Computed values

According to r2SCAN+U, K₂FePuO₆ in Fm3̄m has a modulus of the Fe atomic spin moment with SO coupling of 3.92 μB, a modulus of the Pu atomic spin moment with SO coupling of 1.35 μB and a net spin magnetic moment including spin–orbit interaction of 5.93 μB per formula unit.